Simulation summary

CsZnSbCl<sub>6</sub> (#149) by DFT (r2SCAN) → unit-cell volume (Z = 1) 303.4 Å³
Tl3CaCu2F9 (C2) by r2SCAN+U → unit-cell volume (Z = 2) 456.9 Å³
LaMnRuO<sub>6</sub> (#149) by DFT (r2SCAN) → unit-cell volume (Z = 1) 115.4 Å³, volume per atom 12.82 Å³
V<sub>7</sub>Al (#65) by DFT (r2SCAN) → unit-cell volume (Z = 2) 216.2 Å³, volume per atom 13.51 Å³
La2PtAu (Pmc21) by PET-OMat-S (machine-learned potential) → unit-cell volume (8 atoms) 213.4 Å³
BeMn<sub>3</sub>Se<sub>4</sub> (#160) by r2SCAN+rVV10 (remark: not the ground state) → unit-cell volume (hexagonal axes) 560.0 Å³, number of formula units Z 3, volume per atom 23.33 Å³
Fe<sub>3</sub>V<sub>2</sub>W(PO<sub>4</sub>)<sub>6</sub> (#146) by r2SCAN+U → unit-cell volume (hexagonal axes) 1325 Å³, number of formula units Z 3
CsCaGaS<sub>3</sub> (#63) by r2SCAN+rVV10 → unit-cell volume 665.0 Å³, number of formula units Z 4
V<sub>3</sub>Fe<sub>2</sub> (#123) by SevenNet-0 (machine-learned potential) → unit-cell volume (10 atoms) 122.1 Å³
W (Im-3m) by vdW-DF3-opt2 → unit-cell volume 31.72 Å³, number of atoms in the cell 2, volume per atom 15.86 Å³
Rb<sub>2</sub>CdTiO<sub>4</sub> (#82) by vdW-DF3-opt2 → unit-cell volume (16 atoms) 295.3 Å³
orthorhombic GeS (#62) by r2SCAN+rVV10 → unit-cell volume (8 atoms) 168.6 Å³
Y<sub>2</sub>C electride by MACE-MPA-0 (a learned potential that was trained on PBE), at its own relaxed structure and not DFT's → unit-cell volume (hexagonal axes, 9 atoms) 210.1 Å³, volume per atom 23.34 Å³
ScAlO<sub>3</sub> (#11) by MACE-MPA-0 (machine-learned potential) → unit-cell volume 121.9 Å³, number of formula units Z 2
ZrSeS (Pnma) by r2SCAN+D3 → unit-cell volume 297.0 Å³, number of atoms in the cell 12
PbGeTe<sub>3</sub> (#14) by r2SCAN+rVV10 → unit-cell volume 659.4 Å³, number of formula units Z 4